crystal  symmetry  functional  phononic thermal conductivity κph parallel to the crystallographic a axis at 300 K from the BTE at the r2SCAN level [W m-1 K-1]  b-axis κl at T = 300 K obtained by solving the BTE with the r²SCAN functional [W m-1 K-1]  lattice thermal conductivity along [001] at 300 K obtained by solving the BTE with r2SCAN force constants [W m-1 K-1]  Λ at κ_cum/κL = 0.5 (r2SCAN phonon BTE, 300 K) [nm]  average LTC at 300 K excluding isotope scattering, from r2SCAN Boltzmann transport calculations [W m-1 K-1]  r2SCAN BTE 4ph share of heat-carrying phonon scattering at T = 300 K [%]
ordered CdSe0.8S0.2  P3m1  r²SCAN  5.88  5.88  4.86  150.4  5.67  38.0